Simulation summary

STeTlY [C2/m, no. 12] was studied in PBEsol, where its unit cell volume equals 455.2 Å³ and its number of atoms in the cell equals 16.
rhombohedral BaO3Ti was studied in vdW-DF2, where its unit cell volume (hexagonal axes, Z = 3) equals 211.7 Å³ and its volume per atom equals 14.11 Å³.
scheelite-type O4PbW was studied in r2SCAN, where its unit cell volume equals 362.4 Å³ and its number of atoms in the cell equals 24.
BaPdTl [C2/m] was studied in r2SCAN, where its unit cell volume (12 atoms) equals 345.5 Å³ and its volume per atom equals 28.79 Å³.
CaZn2Cu3 [Cmmm] was studied in r2SCAN, where its unit cell volume equals 188.4 Å³ and its number of atoms in the cell equals 12.
Within r2SCAN, Cu2PS4 [I-42m] is found to have a unit cell volume of 271.5 Å³ and a number of atoms in the cell of 14.
Within PBE, La2O3 [P6/mmm, no. 191] is found to have a unit cell volume (5 atoms) of 116.7 Å³ and a volume per atom of 23.34 Å³.
Within LAK, Sr2GaBiO6 [Fm-3m] is found to have a unit cell volume (Z = 4) of 537.1 Å³ and a volume per atom of 13.43 Å³.
Ti3N4 [R-3m] was studied in HSE06, where its unit cell volume (hexagonal axes) equals 205.2 Å³ and its number of atoms in the cell equals 21.
Within LDA, MnTe4Ti [P-3m1, no. 164] is found to have a unit cell volume of 148.8 Å³ and a number of formula units Z of 1.
Within PBEsol+D3, CdMgS2 [P-4m2, no. 115] is found to have a unit cell volume of 91.92 Å³ and a number of formula units Z of 1.
Within PBE, Co3GeRuSi3 [R3, no. 146] is found to have a unit cell volume (hexagonal axes, 24 atoms) of 286.5 Å³.
Br4InKRb2 [P2/m, no. 10] was studied in LAK, where its unit cell volume equals 312.5 Å³, its number of atoms in the cell equals 8 and its volume per atom equals 39.06 Å³.
Within PBEsol, Hg2Mg6S7Se [P3m1, no. 156] is found to have a unit cell volume of 378.8 Å³ and a number of atoms in the cell of 16.
Within LAK, B4Ge [R-3m, no. 166] is found to have a unit cell volume (hexagonal axes, Z = 9) of 447.1 Å³ and a volume per atom of 9.937 Å³.
Within HSE06, CSi [P63, no. 173] is found to have a unit cell volume (28 atoms) of 298.2 Å³.
Within r2SCAN+D3(BJ), Ba3O8Sr [Immm, no. 71] is found to have a unit cell volume of 378.9 Å³ and a number of atoms in the cell of 24.
AuCrO2 [C2/m, no. 12] was studied in r2SCAN, where its unit cell volume (8 atoms) equals 95.61 Å³.
Al7As7InP [Cm, no. 8] was studied in GFN1-xTB (tight binding), where its unit cell volume equals 706.8 Å³ and its number of formula units Z equals 2.
AlAsO4 [C2221, no. 20] was studied in PBEsol, where its unit cell volume equals 371.3 Å³, its number of atoms in the cell equals 24 and its volume per atom equals 15.47 Å³.
Br6MnRb2Ti [Pmma, no. 51] was studied in r2SCAN+U+rVV10, where its unit cell volume equals 613.0 Å³ and its number of atoms in the cell equals 20.
Within r2SCAN+SOC, SrLaAg2Sn2 [P-3m1] is found to have a unit cell volume (Z = 1) of 166.5 Å³.
fluorite-type LaH2 [Fm-3m] was studied in r2SCAN, where its unit cell volume equals 181.9 Å³ and its number of atoms in the cell equals 12.
Within PBE, Ag5Ti3 [P4/mmm, no. 123] (remark: doubtful) is found to have a unit cell volume (8 atoms) of 140.1 Å³.